formula  space group  system  theory  remark  surface energy [J m-2]
zirconium diphosphide(100) surface  Pnma  top layer 2 P, then Zr  DFT (r2SCAN)  -  1.3
TaNiP8  P-31c  (0001) surface, ending in half a plane of Ni over P  DFT (r2SCAN)  -  1.0
Zn₂MnPd₂O₈(100) surface  C2/m  top layer Zn, then 4 O  DFT (r2SCAN)  -  0.5
Ho₂W₂C₃(20-1) surface  C2/m  -  DFT (r2SCAN)  -  2.3
ThZr2  P6/mmm  (11-20) surface  DFT (r2SCAN)  -  1.5
Ca₄O₃F₂(001) surface  C2/m  14.3 Å thick  SevenNet-0+D3(BJ) (machine-learned potential)  -  0.6
Ti₂Rh₆B(111) surface  Fm-3m  18.0 Å thick  BLYP  doubtful: it includes the strain energy of another functional's geometry  1.8
CuHg₂InSe₄(010) surface  Cm  4.2 Å thick  PBEsol+D3  doubtful: it includes the strain energy of another functional's geometry  0.5
PrMgPt(10-10) surface  P-62m  top layer Pr, then Pt  DFT (r2SCAN)  -  1.1
In₂Ga₂N₃As(11-20) surface  R3m  5.3 Å thick  rev-vdW-DF2  doubtful: it includes the strain energy of another functional's geometry  1.0
MnInF₃(010) surface  P-1  top layer 2 F, then Mn  r²SCAN+U+rVV10  -  0.4
LiAuZn2  Fm-3m  (331) surface  DFT (r2SCAN)  -  1.1